Computed values

formula & symmetry & case & method & result \\
\hline
C14H11EuN2O11 & P-1, No. 2 & 151Eu Mössbauer spectroscopy & r2SCAN+rVV10 & Eu IS vs. EuF3 1.0 mm/s \\
NaEuAlH6 & F-43m, No. 216 & 151Eu Mössbauer spectroscopy & DFT (r2SCAN) & Eu IS vs. EuF3 -13.4 mm/s; Eu Mössbauer quadrupole coupling constant e²qQ 0.00 mm/s \\
NaEuCu2F8 & I422, No. 97 & 151Eu Mössbauer spectroscopy & DFT (r2SCAN) & Eu IS vs. EuF3 1.4 mm/s \\
EuPd & Cmcm, No. 63 & 151Eu Mössbauer spectroscopy & DFT (r2SCAN) & Eu IS vs. EuF3 -5.1 mm/s; Eu Mössbauer quadrupole coupling constant e²qQ -2.52 mm/s; EFG V_zz (Eu) -2.00 ×10²¹ V/m²; η_Q(Eu) 0.56 \\